Within SevenNet-0 (machine-learned potential), Co4 Ga3 Mn1 (R-3m) (-2.4% (0001) biaxial strain) is found to have a V/N of 12 Å3/atom.
Within r2SCAN meta-GGA, Cu2 Y1 Zn10 (Fmmm) is found to have a Fermi-level DOS projected onto Y 4d orbitals (per eV per Y atom) of 1.01, a Fermi-level DOS projected onto Cu 3d orbitals (per eV per Cu atom) of 0.096 and a Fermi-level DOS projected onto Zn 3d orbitals (per eV per Zn atom) of 0.008.
Within r2SCAN+rVV10, α-Zn2SiO4 (21-31) covered by tetragonal TeO2 (101) is found to have a work per unit area to separate the interface into two free surfaces of 0.77 J m⁻², a minimum distance across the interface d_min of 1.97 angstrom and an interface dipole barrier of -0.77 eV.
Within r2SCAN meta-GGA, O6 Ru1 Sr1 Te1 (P312) (for T = 300 K) is found to have a cubic anharmonicity of the forces at classical thermal amplitudes as a percentage of the harmonic term of 15, a four-phonon percentage of the total scattering rate of heat-carrying phonons of 4 and a percentage of lattice thermal conductivity from wave-like tunnelling of 5.
Within r2SCAN meta-GGA, Cu2 O4 Si1 (I-42d) (+1.6% (001) biaxial strain) is found to have a total magnetic moment per atom of 0.3 Bohr magnetons per atom.
the Al1 Ge1 Nd1 O6 Sr1 (102) surface (P4/n) was studied in r2SCAN meta-GGA, where its γ_surf equals 1.4 J m⁻².
Co1 O5 Sr1 Ta1 (C2/c) was studied in r2SCAN+U, where its calculated energy gap equals 1.6 eV.
Within r2SCAN+rVV10, S2 Tl1 Y1 (R-3m) is found to have a formation energy per atom of -1.7 eV atom⁻¹.
Within HSE06 hybrid DFT, CuPd3O8 (C2/m) is found to have a max abs(m) in Cu atomic spheres of 0.43 Bohr magnetons and a max abs(m) in O atomic spheres of 0.30 Bohr magnetons.
Ga2 Hg1 S2 Si6 (P-3m1) was studied in r2SCAN+rVV10, where its density ρ equals 3.92 g/cm³ and its energy of cohesion equals 4.04 eV atom⁻¹.
Within r2SCAN meta-GGA, As1 Ge1 Zr1 (Pnma) is found to have a wavelength of the reflectance dip of 670 nm and a dip reflectance of 44 %.
LiTl2V3F12 (R-3m) was studied in r2SCAN+U, where its NN V–F separation equals 1.88 angstrom, its NN Li–F separation equals 2.03 angstrom and its NN Tl–F separation equals 2.85 angstrom.
Within r2SCAN+rVV10, Br1 Cs1 F1 (I4/mmm) is found to have an average on-site force constant of Cs of 38 N/m, an average on-site force constant of Br of 85 N/m and an average on-site force constant of F of 35 N/m.
Within r2SCAN meta-GGA, Pt2Ag3 (R-3m) is found to have a second-order elastic constant C11 of 282 GPa, a second-order elastic constant C12 of 123 GPa, a second-order elastic constant C13 of 108 GPa, a second-order elastic constant C33 of 246 GPa, a second-order elastic constant C44 of 31.9 GPa and a second-order elastic constant C14 of -14.6 GPa.
Within r2SCAN meta-GGA, Hf2 Sc1 Zr1 (Imm2) is found to have a real part of the dielectric function at 633 nm of 5.8 and an imaginary part of the relative permittivity at 633 nm of 24.
Au1 Br3 Cs6 F2 (C2/m) was studied in r2SCAN+rVV10, where its hull distance equals 89 meV per atom, its energy of cohesion equals 3.19 eV atom⁻¹, its density ρ equals 4.58 g/cm³ and its heat of formation with spin-orbit effects included equals -1.956 eV atom⁻¹.
A nearest-neighbor Si_Zr–F_i pair in monoclinic ZrO2 (P21/c) was studied in HSE06 hybrid DFT (remark: Si_Zr–F_i can rearrange into a lower defect; the host may rearrange around Si_Zr–F_i(+2); another spin is within 0.1 eV), where its defect magnetic moment μ in the q = +2 state equals 3 Bohr magnetons.
the Ba1 F6 Mo1 (01-1) surface (P-1) (outermost layer F, subsurface F, F and BaMo, from the bulk band edges) was studied in HSE06 hybrid DFT, where its surface electron affinity χ equals 4.7 eV.
Within r2SCAN meta-GGA, Cr1 O6 V2 (P42/mnm) is found to have a Curie temperature (Tc) of 480 K, a magnetic transition temperature from mean-field theory (MFT) of 664 K, a Weiss temperature θW of 142 K and a width of the magnon spectrum of 1000 meV.
Within DFT-LDA, Dy2O3 (Ia-3) is found to have a weighted surface energy γ̄ (Wulff shape) of 1.19 J m⁻², a flatness of the crystal's equilibrium form of 1, an elongation ratio of the Wulff shape of 1, a sphericity of the equilibrium crystal shape of 0.85 and a formation energy of a 5-nanometer particle of -3.782 eV atom⁻¹.
Within r2SCAN+rVV10 with HSE06 band edges, the zinc-blende ZnTe (110)/cubic Ag2O (110) interface is found to have a barrier height for holes going from the film to the substrate of 0.352 eV and a barrier height for electrons going from the substrate to the film of 1.36 eV.
Within r2SCAN+U, Mg1 Mn1 O4 Sc1 (Cm) is found to have a V/N of 11 Å3/atom.
Within r2SCAN+rVV10, Rb5PdAuO2 (P4/mmm) is found to have a mean net atomic charge of Rb from Bader analysis of 0.76 e, a mean net atomic charge of Pd from Bader analysis of -0.29 e, a mean net atomic charge of Au from Bader analysis of -0.87 e and a mean net atomic charge of O from Bader analysis of -1.31 e.
Within r2SCAN meta-GGA, Cr5 Ni1 Rh6 (Immm) is found to have a resistivity–mean free path product along the worst axis of 17.9 ×10⁻¹⁶ Ω m².
Br1 I1 Sn1 (Pnma) (+0.5% (001) biaxial strain) was studied in r2SCAN+rVV10, where its cell parameter a equals 8.907 angstrom, its lattice parameter b equals 4.390 angstrom, its c equals 10.56 angstrom, its density ρ equals 5.235 g/cm³, its average nearest-neighbor distance equals 2.867 angstrom and its min. I–1NN distance equals 3.072 angstrom.
Fe1 Hf2 Si2 (Immm) was studied in vdW-DF-cx (remark: doubtful: it includes the strain energy of another functional's geometry), where its formation energy per atom equals -0.8 eV atom⁻¹.
Within r2SCAN meta-GGA, a nearest-neighbor W_In–Zr_In pair in cubic In2O3 is found to have a (+4/+3) transition level above the valence band of 1.49 eV.
Ag6 Ga1 (R-3) was studied in r2SCAN meta-GGA, where its Im ε_inter at ħω = 0.5 eV equals 75, its Im ε_inter at ħω = 0.75 eV equals 72, its Im ε_inter at ħω = 1 eV equals 34, its Im ε_inter at ħω = 1.25 eV equals 17, its Im ε_inter at ħω = 1.5 eV equals 9.9 and its Im ε_inter at ħω = 2 eV equals 4.8.
Negative charge carriers (e⁻) in C8H6Br2HgN4 (P21/c) was studied in HSE06 with spin–orbit coupling, where its S (300 K, doping 1e+18 cm⁻³) equals -666 μV/K, its S (300 K, doping 1e+19 cm⁻³) equals -467 μV/K, its S (300 K, doping 1e+20 cm⁻³) equals -269 μV/K and its S (300 K, doping 1e+21 cm⁻³) equals -69 μV/K.
Within HSE06 hybrid DFT, calcium ferrite-type CaAl2O4 (Pnma) is found to have a calculated smallest direct band-gap energy Eg,dir of 6.75 eV.
Within PET-OMat-S (machine-learned potential), Hg1 Pb1 S1 Se1 (P3m1) is found to have a K0 of 40 GPa.
Ce1 Sb2 Se6 Tl3 (C2/m) was studied in r2SCAN+rVV10 shifted to the HSE06 gap, where its calculated absorption onset relative to the band gap equals 1.10 eV, its direct optical absorption onset E_onset at 10 μm⁻¹ equals 2.52 eV, its coefficient of direct absorption for 589 nm light equals 0.36 per μm and its photovoltaic efficiency limit of a 0.5 μm film from direct optical transitions equals 12.8 %.